Calculated properties

[r2SCAN meta-GGA] Sc2Ir2Zn in C2/c: Im ε_inter at ħω = 0.5 eV = 51, Im ε_inter at ħω = 0.75 eV = 38, Im ε_inter at ħω = 1 eV = 30, Im ε_inter at ħω = 1.25 eV = 25, Im ε_inter at ħω = 1.5 eV = 24, Im ε_inter at ħω = 2 eV = 21
[r2SCAN meta-GGA] AgIrPt2 in R-3m: Im ε_inter at ħω = 0.5 eV = 170, Im ε_inter at ħω = 0.75 eV = 123, Im ε_inter at ħω = 1 eV = 74, Im ε_inter at ħω = 1.25 eV = 39, Im ε_inter at ħω = 1.5 eV = 28, Im ε_inter at ħω = 2 eV = 21
[r2SCAN meta-GGA] B3CV3 in Cmcm: Im ε_inter at ħω = 0.5 eV = 67, Im ε_inter at ħω = 0.75 eV = 50, Im ε_inter at ħω = 1 eV = 34, Im ε_inter at ħω = 1.25 eV = 32, Im ε_inter at ħω = 1.5 eV = 33, Im ε_inter at ħω = 2 eV = 24
[r2SCAN meta-GGA] CoNi3 in P63/mmc: Im ε_inter at ħω = 3 eV = 11, Im ε_inter at ħω = 5 eV = 3.8
[r²SCAN+rVV10] GeTe in R-3m: Im ε_inter at ħω = 3 eV = 24, Im ε_inter at ħω = 5 eV = 5.5
[r2SCAN meta-GGA] C2GePV4 in P-6m2: Im ε_inter at ħω = 0.5 eV = 48, Im ε_inter at ħω = 0.75 eV = 29, Im ε_inter at ħω = 1 eV = 35, Im ε_inter at ħω = 1.25 eV = 37, Im ε_inter at ħω = 1.5 eV = 30, Im ε_inter at ħω = 2 eV = 17
[r2SCAN meta-GGA] ErFe6Ge6 in P6/mmm: Im ε_inter at ħω = 3 eV = 16, Im ε_inter at ħω = 5 eV = 13
[r2SCAN meta-GGA] ordered ZnIn0.5Ga4.5 in I41/amd: Im ε_inter at ħω = 0.5 eV = 276, Im ε_inter at ħω = 0.75 eV = 169, Im ε_inter at ħω = 1 eV = 119, Im ε_inter at ħω = 1.25 eV = 82, Im ε_inter at ħω = 1.5 eV = 59, Im ε_inter at ħω = 2 eV = 29
[r²SCAN+rVV10] Ca2LaBiN in P4/mmm: Im ε_inter at ħω = 0.5 eV = 17, Im ε_inter at ħω = 0.75 eV = 13, Im ε_inter at ħω = 1 eV = 6.6, Im ε_inter at ħω = 1.25 eV = 4.4, Im ε_inter at ħω = 1.5 eV = 3.1, Im ε_inter at ħω = 2 eV = 2.3
[r2SCAN meta-GGA] AgPt4Sn3Sr2 in P-4m2: Im ε_inter at ħω = 3 eV = 8.0, Im ε_inter at ħω = 5 eV = 5.3
[r2SCAN meta-GGA] L12 Tl3Yb: Im ε_inter at ħω = 3 eV = 4.2, Im ε_inter at ħω = 5 eV = 5.3
[r²SCAN+rVV10] LiSe6Zr3 in P-3m1: Im ε_inter at ħω = 3 eV = 4.5, Im ε_inter at ħω = 5 eV = 11